First-principles data

Ti in Fm-3m | PET-OMAD-S (machine-learned potential) | energy relative to the hcp structure: 55.71 meV/atom
fcc Hf | r²SCAN (remark: doubtful: it includes the strain energy of another functional's geometry) | energy relative to the hcp structure: 83.19 meV/atom